{"formula": "khatyrkite (copper dialuminide)", "xc": "DFT (r2SCAN)", "bare Drude plasma energy [eV]": 8.73, "lowest principal unscreened plasma frequency [eV]": 8.53, "lowest plasmon excitation energy [eV]": 16.52, "negative of the ratio of the real to the imaginary part of the permittivity at 633 nm": 0.22, "solar absorptance of an opaque sample [%]": 22, "visible light transmittance of a 10 nm film [%]": 11}
{"formula": "IrSrSi", "sg": "Cmce, #64", "xc": "DFT (r2SCAN)", "bare Drude plasma energy [eV]": 3.16, "lowest principal unscreened plasma frequency [eV]": 0.82, "lowest plasmon excitation energy [eV]": 13.75, "negative of the ratio of the real to the imaginary part of the permittivity at 633 nm": 0.21, "solar absorptance of an opaque sample [%]": 53, "visible light transmittance of a 10 nm film [%]": 50}
{"formula": "Sc₃P₂Se", "sg": "P-3m1, #164", "xc": "DFT (r2SCAN)", "bare Drude plasma energy [eV]": 3.68, "lowest principal unscreened plasma frequency [eV]": 2.43, "lowest plasmon excitation energy [eV]": 1.25, "interband threshold energy Eib [eV]": 0.42, "optical transparency window width ΔE above the plasmon [eV]": 0.00, "solar absorptance of an opaque sample [%]": 61}
{"formula": "Hf4Ir5Zn", "sg": "P4/mmm", "xc": "DFT (r2SCAN)", "bare Drude plasma energy [eV]": 5.16, "lowest principal unscreened plasma frequency [eV]": 1.41, "lowest plasmon excitation energy [eV]": 16.14, "solar absorptance of an opaque sample [%]": 43, "visible light transmittance of a 10 nm film [%]": 31, "hyperbolic spectral bandwidth Δ(ħω) [eV]": 0.31}
{"formula": "Ga₄ZnIr₃Sr₂", "sg": "P-4m2, #115", "xc": "DFT (r2SCAN)", "bare Drude plasma energy [eV]": 4.16, "lowest principal unscreened plasma frequency [eV]": 3.22, "lowest plasmon excitation energy [eV]": 13.60, "negative of the ratio of the real to the imaginary part of the permittivity at 633 nm": 0.33, "solar absorptance of an opaque sample [%]": 36, "visible light transmittance of a 10 nm film [%]": 27}
{"formula": "Fe5Rh2Pt", "sg": "I4/mmm", "xc": "DFT (r2SCAN)", "bare Drude plasma energy [eV]": 5.25, "negative of the ratio of the real to the imaginary part of the permittivity at 633 nm": 0.05, "solar absorptance of an opaque sample [%]": 37, "visible light transmittance of a 10 nm film [%]": 21, "hyperbolic spectral bandwidth Δ(ħω) [eV]": 0.00, "average interband contribution to Im(ε) in the 800–2500 nm range": 40}
{"formula": "GaNiY", "sg": "Pnma, #62", "xc": "DFT (r2SCAN)", "bare Drude plasma energy [eV]": 3.49, "lowest principal unscreened plasma frequency [eV]": 2.86, "lowest plasmon excitation energy [eV]": 14.06, "negative of the ratio of the real to the imaginary part of the permittivity at 633 nm": 0.18, "solar absorptance of an opaque sample [%]": 41, "visible light transmittance of a 10 nm film [%]": 30}
{"formula": "Be₂Ta₃", "sg": "P4/mbm, #127", "xc": "DFT (r2SCAN)", "bare Drude plasma energy [eV]": 4.76, "lowest principal unscreened plasma frequency [eV]": 4.17, "lowest plasmon excitation energy [eV]": 21.26, "negative of the ratio of the real to the imaginary part of the permittivity at 633 nm": 0.24, "solar absorptance of an opaque sample [%]": 42, "visible light transmittance of a 10 nm film [%]": 36}
{"formula": "AgSnSe₂ (silver tin diselenide)", "sg": "P4/mmm, #123", "xc": "DFT (r2SCAN)", "bare Drude plasma energy [eV]": 5.09, "lowest principal unscreened plasma frequency [eV]": 4.56, "lowest plasmon excitation energy [eV]": 1.89, "optical transparency window width ΔE above the plasmon [eV]": 0.00, "solar absorptance of an opaque sample [%]": 46, "visible light transmittance of a 10 nm film [%]": 33}
{"formula": "Al₄Zn₃Ag", "sg": "C2/m, #12", "xc": "DFT (r2SCAN)", "bare Drude plasma energy [eV]": 8.45, "lowest principal unscreened plasma frequency [eV]": 7.72, "lowest plasmon excitation energy [eV]": 13.88, "negative of the ratio of the real to the imaginary part of the permittivity at 633 nm": 1.4, "solar absorptance of an opaque sample [%]": 14, "visible light transmittance of a 10 nm film [%]": 9}
{"formula": "V₈C₃N₂", "sg": "C2/m, #12", "xc": "DFT (r2SCAN)", "bare Drude plasma energy [eV]": 3.11, "lowest principal unscreened plasma frequency [eV]": 2.65, "lowest plasmon excitation energy [eV]": 14.13, "solar absorptance of an opaque sample [%]": 41, "visible light transmittance of a 10 nm film [%]": 17, "hyperbolic spectral bandwidth Δ(ħω) [eV]": 0.00}
{"formula": "AuPt₃Ba₂Si₄", "sg": "P-4m2, #115", "xc": "DFT (r2SCAN)", "bare Drude plasma energy [eV]": 4.35, "lowest principal unscreened plasma frequency [eV]": 2.57, "lowest plasmon excitation energy [eV]": 12.59, "negative of the ratio of the real to the imaginary part of the permittivity at 633 nm": 0.44, "solar absorptance of an opaque sample [%]": 38, "visible light transmittance of a 10 nm film [%]": 35}
{"formula": "Mn₃Nb₅", "sg": "P4/mmm, #123", "xc": "DFT (r2SCAN)", "bare Drude plasma energy [eV]": 4.83, "lowest principal unscreened plasma frequency [eV]": 3.64, "lowest plasmon excitation energy [eV]": 10.88, "solar absorptance of an opaque sample [%]": 36, "visible light transmittance of a 10 nm film [%]": 10, "hyperbolic spectral bandwidth Δ(ħω) [eV]": 0.00}
{"formula": "Hf4GeSe5", "sg": "C2/m", "xc": "DFT (r2SCAN)", "bare Drude plasma energy [eV]": 3.32, "lowest principal unscreened plasma frequency [eV]": 2.02, "lowest plasmon excitation energy [eV]": 19.29, "solar absorptance of an opaque sample [%]": 61, "visible light transmittance of a 10 nm film [%]": 41, "hyperbolic spectral bandwidth Δ(ħω) [eV]": 0.32}
{"formula": "HfTi2Mo", "sg": "P4/mmm", "xc": "DFT (r2SCAN)", "bare Drude plasma energy [eV]": 4.92, "lowest principal unscreened plasma frequency [eV]": 3.97, "lowest plasmon excitation energy [eV]": 14.12, "negative of the ratio of the real to the imaginary part of the permittivity at 633 nm": 0.09, "solar absorptance of an opaque sample [%]": 39, "visible light transmittance of a 10 nm film [%]": 20}
{"formula": "AgRh₃Mg₄", "sg": "R-3m, #166", "xc": "DFT (r2SCAN)", "bare Drude plasma energy [eV]": 5.22, "lowest principal unscreened plasma frequency [eV]": 5.10, "lowest plasmon excitation energy [eV]": 14.32, "negative of the ratio of the real to the imaginary part of the permittivity at 633 nm": 0.47, "solar absorptance of an opaque sample [%]": 37, "visible light transmittance of a 10 nm film [%]": 28}
{"formula": "Cr₃Ti₂Si", "sg": "R-3m, #166", "xc": "DFT (r2SCAN)", "bare Drude plasma energy [eV]": 4.11, "lowest principal unscreened plasma frequency [eV]": 3.96, "lowest plasmon excitation energy [eV]": 20.19, "negative of the ratio of the real to the imaginary part of the permittivity at 633 nm": 0.09, "solar absorptance of an opaque sample [%]": 38, "visible light transmittance of a 10 nm film [%]": 15}
{"formula": "Zn₆CuY", "sg": "R-3m, #166", "xc": "DFT (r2SCAN)", "bare Drude plasma energy [eV]": 5.57, "lowest principal unscreened plasma frequency [eV]": 4.03, "lowest plasmon excitation energy [eV]": 13.30, "negative of the ratio of the real to the imaginary part of the permittivity at 633 nm": 0.61, "solar absorptance of an opaque sample [%]": 30, "visible light transmittance of a 10 nm film [%]": 28}
{"formula": "Ga₆ZrSc₂", "sg": "P6/mmm, #191", "xc": "DFT (r2SCAN)", "bare Drude plasma energy [eV]": 4.53, "lowest principal unscreened plasma frequency [eV]": 3.61, "lowest plasmon excitation energy [eV]": 15.41, "solar absorptance of an opaque sample [%]": 44, "visible light transmittance of a 10 nm film [%]": 21, "hyperbolic spectral bandwidth Δ(ħω) [eV]": 0.00}
{"formula": "IrNi₄W", "sg": "F-43m, #216", "xc": "DFT (r2SCAN)", "bare Drude plasma energy [eV]": 3.45, "lowest plasmon excitation energy [eV]": 17.87, "negative of the ratio of the real to the imaginary part of the permittivity at 633 nm": 0.20, "solar absorptance of an opaque sample [%]": 32, "visible light transmittance of a 10 nm film [%]": 11, "average interband contribution to Im(ε) in the 800–2500 nm range": 69}
{"formula": "AlPtSc₂", "sg": "Pmm2, #25", "xc": "DFT (r2SCAN)", "bare Drude plasma energy [eV]": 3.86, "lowest principal unscreened plasma frequency [eV]": 2.08, "lowest plasmon excitation energy [eV]": 13.48, "solar absorptance of an opaque sample [%]": 46, "visible light transmittance of a 10 nm film [%]": 28, "hyperbolic spectral bandwidth Δ(ħω) [eV]": 0.20}
{"formula": "Ga₂Pt₄La₃", "sg": "C2/m, #12", "xc": "DFT (r2SCAN)", "bare Drude plasma energy [eV]": 3.48, "lowest principal unscreened plasma frequency [eV]": 2.74, "lowest plasmon excitation energy [eV]": 13.00, "negative of the ratio of the real to the imaginary part of the permittivity at 633 nm": 0.18, "solar absorptance of an opaque sample [%]": 43, "visible light transmittance of a 10 nm film [%]": 36}
{"formula": "SnCd₂Th", "sg": "P4/mmm, #123", "xc": "DFT (r2SCAN)", "bare Drude plasma energy [eV]": 5.17, "lowest principal unscreened plasma frequency [eV]": 4.98, "lowest plasmon excitation energy [eV]": 12.83, "negative of the ratio of the real to the imaginary part of the permittivity at 633 nm": 0.66, "solar absorptance of an opaque sample [%]": 34, "visible light transmittance of a 10 nm film [%]": 29}
{"formula": "Pd₉Ti₂Zr", "sg": "P4/mmm, #123", "xc": "DFT (r2SCAN)", "bare Drude plasma energy [eV]": 2.18, "lowest principal unscreened plasma frequency [eV]": 1.76, "lowest plasmon excitation energy [eV]": 9.21, "solar absorptance of an opaque sample [%]": 40, "visible light transmittance of a 10 nm film [%]": 9, "hyperbolic spectral bandwidth Δ(ħω) [eV]": 0.00}
{"formula": "Ta3Ru2Pt", "sg": "Pmma", "xc": "DFT (r2SCAN)", "bare Drude plasma energy [eV]": 4.41, "lowest principal unscreened plasma frequency [eV]": 3.70, "lowest plasmon excitation energy [eV]": 14.83, "solar absorptance of an opaque sample [%]": 41, "visible light transmittance of a 10 nm film [%]": 17, "hyperbolic spectral bandwidth Δ(ħω) [eV]": 0.00}
{"formula": "NiZr₄P", "sg": "P4/mcc, #124", "xc": "DFT (r2SCAN)", "bare Drude plasma energy [eV]": 2.78, "lowest principal unscreened plasma frequency [eV]": 2.56, "lowest plasmon excitation energy [eV]": 17.75, "negative of the ratio of the real to the imaginary part of the permittivity at 633 nm": 0.06, "solar absorptance of an opaque sample [%]": 40, "visible light transmittance of a 10 nm film [%]": 22}
{"formula": "Rh₃Zr₂Ca", "sg": "P4/mmm, #123", "xc": "DFT (r2SCAN)", "bare Drude plasma energy [eV]": 4.28, "lowest principal unscreened plasma frequency [eV]": 3.82, "lowest plasmon excitation energy [eV]": 11.11, "negative of the ratio of the real to the imaginary part of the permittivity at 633 nm": 0.04, "solar absorptance of an opaque sample [%]": 44, "visible light transmittance of a 10 nm film [%]": 39}
{"formula": "PaPb₂Cs₂S₆", "sg": "C2/m, #12", "xc": "r2SCAN+rVV10", "bare Drude plasma energy [eV]": 1.75, "lowest principal unscreened plasma frequency [eV]": 0.24, "lowest plasmon excitation energy [eV]": 9.03, "solar absorptance of an opaque sample [%]": 79, "visible light transmittance of a 10 nm film [%]": 82, "hyperbolic spectral bandwidth Δ(ħω) [eV]": 0.49}
{"formula": "In₂PdBaGe", "sg": "I4mm, #107", "xc": "DFT (r2SCAN)", "bare Drude plasma energy [eV]": 4.95, "lowest principal unscreened plasma frequency [eV]": 4.48, "lowest plasmon excitation energy [eV]": 11.68, "solar absorptance of an opaque sample [%]": 44, "visible light transmittance of a 10 nm film [%]": 20, "hyperbolic spectral bandwidth Δ(ħω) [eV]": 0.00}
{"formula": "Sn₂Rh₄La₃", "sg": "C2/m, #12", "xc": "DFT (r2SCAN)", "bare Drude plasma energy [eV]": 3.20, "lowest principal unscreened plasma frequency [eV]": 2.15, "lowest plasmon excitation energy [eV]": 11.81, "solar absorptance of an opaque sample [%]": 45, "visible light transmittance of a 10 nm film [%]": 25, "hyperbolic spectral bandwidth Δ(ħω) [eV]": 0.00}
{"formula": "Nb₃O", "sg": "R-3c, #167", "xc": "DFT (r2SCAN)", "bare Drude plasma energy [eV]": 3.45, "lowest principal unscreened plasma frequency [eV]": 2.98, "lowest plasmon excitation energy [eV]": 20.27, "solar absorptance of an opaque sample [%]": 40, "visible light transmittance of a 10 nm film [%]": 18, "hyperbolic spectral bandwidth Δ(ħω) [eV]": 0.00}
{"formula": "Pd₆CoMg", "sg": "P4/mmm, #123", "xc": "DFT (r2SCAN)", "bare Drude plasma energy [eV]": 5.43, "lowest principal unscreened plasma frequency [eV]": 4.87, "negative of the ratio of the real to the imaginary part of the permittivity at 633 nm": 0.55, "solar absorptance of an opaque sample [%]": 31, "visible light transmittance of a 10 nm film [%]": 23, "hyperbolic spectral bandwidth Δ(ħω) [eV]": 0.00}